DFT results

ordered AgGaS<sub>0.5</sub>Se<sub>1.5</sub> (C2, No. 5) by r2SCAN+D3(BJ) → calculated smallest direct gap 1.189 eV
ordered SnSe<sub>0.5</sub>Te<sub>0.5</sub>, freestanding sheet, isotropic in-plane strain of +2.4% by DFT-r2SCAN → calculated smallest direct gap 0.972 eV
CdSb<sub>2</sub> (I4<sub>1</sub>22, No. 98) by DFT-HSE06 → calculated smallest direct gap 0.754 eV
ordered InAs<sub>0.25</sub>P<sub>0.25</sub>Sb<sub>0.5</sub> (I-4, No. 82), uniaxially strained by -1% along [001] by DFT-HSE06 → calculated smallest direct gap 0.475 eV, energy relative to the unstrained cell 0.434 meV/atom, uniaxial stress, positive in tension -0.544 GPa